tavorite V(PO4)F, at 600 K by r²SCAN+U -> median free path ℓ of the phonons that carry heat 10 nm, median vg of heat-carrying phonons 3.6 km s⁻¹, median phonon lifetime (heat-carrying modes) 2.6 ps
Ca2BN in C2/m by r²SCAN+rVV10 -> n(B 2p) per atom summed over filled states 2.4, EF-referenced center of mass of the occupied B 2p partial DOS -4.12 eV, n(N 2p) per atom summed over filled states 4.5, EF-referenced center of mass of the occupied N 2p partial DOS -4.59 eV
AlAs in F-43m, Ca migration by the interstitial mechanism, zinc-blende, charge +2 by HSE06 -> Em (3D) 1.51 eV
potassium silver hafnium telluride KAgHfTe3 in P21/m by r²SCAN+rVV10 -> Vzz at the K nucleus -0.51 ×10²¹ V/m², asymmetry parameter η of the K EFG tensor 0.98, K quadrupolar coupling constant CQ (absolute value) 0.738 MHz, highest-frequency K NQR line 0.424 MHz, Vzz at the Ag nucleus -0.91 ×10²¹ V/m², asymmetry parameter η of the Ag EFG tensor 0.73